First-principles data

## K3Lu(PO4)2 [P-3], gap: HSE06, wavelength: 589, thickness: 500
r²SCAN results
calculated E_P at the smallest direct gap: 0.00 eV